CCSD(T) on pairs of molecules (with Hartree-Fock, MP2 and D4 for the rest) predicts that orthorhombic iodine in Cmce has an E_latt from CCSD(T) of 67.0 kJ mol⁻¹.